Ca$_2$Au$_4$GaGe$_3$ (#115) was studied in DFT-r2SCAN, where its cell volume equals 203.6 Å³ and its number of atoms in the cell equals 10.

CuAu-ordered Ga$_2$PAs was studied in GFN1-xTB (tight binding), where its cell volume equals 92.65 Å³, its number of formula units Z equals 1 and its volume per atom equals 23.16 Å³.

BaPdCuGa (R3m) was studied in DFT (LDA), where its unit cell volume (hexagonal axes, 12 atoms) equals 262.2 Å³ and its volume per atom equals 21.85 Å³.

Fe2P-type Pt2Ge (P-62m) was studied in PET-OMat-S (machine-learned potential), where its unit cell volume equals 143.1 Å³ and its number of atoms in the cell equals 9.

Ba2Ge3O8 (C2/m) was studied in r2SCANh, where its unit-cell volume (26 atoms) equals 354.6 Å³.

Within r2SCAN+rVV10, Cu$_2$RuS$_3$ (#7) is found to have a unit cell volume (48 atoms) of 701.3 Å³ and a volume per atom of 14.61 Å³.

Within MACE-MPA-0 (machine-learned potential), YGa$_2$ (#191) is found to have a conventional cell volume of 63.47 Å³ and a number of atoms in the cell of 3.

Ge$_3$C (#156) was studied in DFT-PBEsol, where its unit cell volume (Z = 2) equals 136.8 Å³.

Within DFT-HSE06, Cs4Pb2Cl4IBr3 (Amm2) is found to have a conventional cell volume (28 atoms) of 1204 Å³ and a volume per atom of 43.00 Å³.

Within DFT-PBEsol, Ga$_2$Al$_2$PSb$_3$ (#8) is found to have a unit cell volume of 428.4 Å³ and a number of atoms in the cell of 16.

Ti5Al2CN2 (R-3m) was studied in DFT-r2SCAN, where its conventional cell volume (hexagonal axes, 30 atoms) equals 379.5 Å³.

LiGe$_2$P$_3$ (#8) was studied in PET-OMat-S (machine-learned potential), where its unit cell volume equals 496.4 Å³ and its number of formula units Z equals 4.